compound & space group & method & result \\
\hline
AlCu$_{2}$Ag & R3m, No. 160 & PET-OMat-S (machine-learned potential) & volume of the conventional unit cell (hexagonal axes) 335.8 Å³; number of atoms in the cell 24 \\
AlB2-type molybdenum diboride & - & DFT-HSE06 & volume of the conventional unit cell (3 atoms) 25.82 Å³; volume per atom 8.607 Å³ \\
BiIn$_{2}$YTe$_{4}$ & P2/m, No. 10 & DFT-r2SCAN & volume of the conventional unit cell (Z = 1) 274.3 Å³ \\
Ca$_{2}$AsCl & P4/mmm, No. 123 & DFT-HSE06 & volume of the conventional unit cell (4 atoms) 103.5 Å³ \\
Mg3Zn3S5Se & P1 & MACE-MPA-0 (machine-learned potential) & volume of the conventional unit cell (12 atoms) 266.9 Å³ \\
In$_{3}$YLa$_{2}$Se$_{6}$ & C2/m, No. 12 & DFT-PBEsol & volume of the conventional unit cell (24 atoms) 701.3 Å³ \\
CdNa$_{2}$SiSe$_{3}$S & Cm, No. 8 & DFT-PBEsol & volume of the conventional unit cell (16 atoms) 361.0 Å³ \\
clausthalite (lead(II) selenide) & - & GFN1-xTB (tight binding) & volume of the conventional unit cell 207.8 Å³; number of atoms in the cell 8; volume per atom 25.98 Å³ \\